Computed values

With r2SCAN+SOC, we obtain for holes in AgAlTeS (#24) a thermoelectric power (TEP) at 600 K with doping of 1e+18 per cubic centimetre of 636 uV/K, a thermoelectric power (TEP) at 600 K with doping of 1e+19 per cubic centimetre of 441 uV/K, a thermoelectric power (TEP) at 600 K with doping of 1e+20 per cubic centimetre of 266 uV/K and a thermoelectric power (TEP) at 600 K with doping of 1e+21 per cubic centimetre of 137 uV/K. With HSE06+SOC, we obtain for holes in SrGeF6 (#148) (remark: The holes are so heavy that they may hop rather than move in bands, which the calculation assumes) a thermoelectric power (TEP) at 600 K with doping of 1e+18 per cubic centimetre of 900 uV/K, a thermoelectric power (TEP) at 600 K with doping of 1e+19 per cubic centimetre of 702 uV/K, a thermoelectric power (TEP) at 600 K with doping of 1e+20 per cubic centimetre of 504 uV/K and a thermoelectric power (TEP) at 600 K with doping of 1e+21 per cubic centimetre of 306 uV/K. With r2SCAN+SOC, we obtain for holes in Ba2Hf3O8 (#12) a thermoelectric power (TEP) at 600 K with doping of 1e+18 per cubic centimetre of 821 uV/K, a thermoelectric power (TEP) at 600 K with doping of 1e+19 per cubic centimetre of 623 uV/K, a thermoelectric power (TEP) at 600 K with doping of 1e+20 per cubic centimetre of 424 uV/K and a thermoelectric power (TEP) at 600 K with doping of 1e+21 per cubic centimetre of 226 uV/K. With HSE06+SOC, we obtain for holes in ScInF6 (R-3) (remark: The holes are so heavy that they may hop rather than move in bands, which the calculation assumes) a thermoelectric power (TEP) at 600 K with doping of 1e+18 per cubic centimetre of 889 uV/K, a thermoelectric power (TEP) at 600 K with doping of 1e+19 per cubic centimetre of 691 uV/K, a thermoelectric power (TEP) at 600 K with doping of 1e+20 per cubic centimetre of 493 uV/K and a thermoelectric power (TEP) at 600 K with doping of 1e+21 per cubic centimetre of 294 uV/K.